First-principles data

PBEsol run on MgCd3SeTe3 in Cm finished: unit cell volume = 517.8 Å³, number of formula units Z = 2
PBE run on ZnCuNaS₂ in P3m1 finished: unit-cell volume = 94.10 Å³, number of formula units Z = 1, volume per atom = 18.82 Å³
PBE+U run on MnAl2O4 spinel in Fd-3m finished: conventional cell volume (56 atoms) = 571.8 Å³
PBEsol run on InAlC in F-43m finished: volume of the conventional unit cell = 193.4 Å³, number of formula units Z = 4
r2SCAN+U+rVV10 run on WNaCs₂Cl₆ in Fm3̄m finished: volume of the conventional unit cell = 1113 Å³, number of atoms in the cell = 40
rVV10 run on Ga₂In₂Te₅S in Cm finished: cell volume V = 636.1 Å³, number of atoms in the cell = 20
HSE06 run on Pb4Ta2O9 in P63/m finished: cell volume = 487.7 Å³, number of atoms in the cell = 30, volume per atom = 16.26 Å³
rev-vdW-DF2 run on MoZrSe₂Te₂ in P6̄m2 finished: cell volume V = 144.3 Å³, number of atoms in the cell = 6
PBE run on Al₂GaInAs₂Sb₂ in Pm finished: volume of the conventional unit cell = 226.9 Å³, number of formula units Z = 1
r2SCAN run on Co₈C₃N in C2/m finished: unit cell volume (24 atoms) = 214.4 Å³, volume per atom = 8.933 Å³
PBEsol run on SnPd₂Ni₂Ag in Imm2 finished: unit cell volume = 178.0 Å³, number of formula units Z = 2
SCAN+rVV10 run on AuFe₄Zr in F4̄3m finished: volume of the unit cell (24 atoms) = 329.1 Å³, volume per atom = 13.71 Å³
r2SCAN run on Al₆PAs₃Sb₂ in P3m1 finished: unit cell volume (Z = 1) = 234.5 Å³
SevenNet-l3i5 (machine-learned potential) run on Pb3ZrTi2O9 in Pmm2 finished: unit cell volume (15 atoms) = 217.2 Å³
r2SCAN run on La₄SrON₄ in I4/m finished: conventional cell volume = 369.2 Å³, number of formula units Z = 2
PBEsol run on Fr2Tl3I5 in C2/m finished: cell volume = 965.5 Å³, number of formula units Z = 2, volume per atom = 48.27 Å³
r2SCAN run on Ag₂Au₅Pd₂ in C2/m finished: cell volume V = 302.7 Å³, number of atoms in the cell = 18
MEAM (force field) run on Co₃Pd in R3̄m finished: unit cell volume (hexagonal axes, Z = 3) = 145.7 Å³, volume per atom = 12.14 Å³
r2SCAN+U+rVV10 run on FeInO3 in R3m finished: conventional cell volume (hexagonal axes, Z = 3) = 176.1 Å³, volume per atom = 11.74 Å³
vdW-DF-C09 run on TlCu₄Ca in F4̄3m finished: cell volume (24 atoms) = 371.7 Å³
Stillinger-Weber (force field) run on CdHg3Se3S in R3m finished: cell volume V (hexagonal axes) = 654.1 Å³, number of atoms in the cell = 24
PBEsol run on CoFe₂ in I4/mmm finished: cell volume V (6 atoms) = 66.28 Å³
PBEsol run on BiMg₅ in R32 finished: volume of the conventional unit cell (hexagonal axes) = 427.0 Å³, number of formula units Z = 3, volume per atom = 23.72 Å³
HSE06+D3 run on SnKAs in P6₃mc finished: unit cell volume (Z = 2) = 177.7 Å³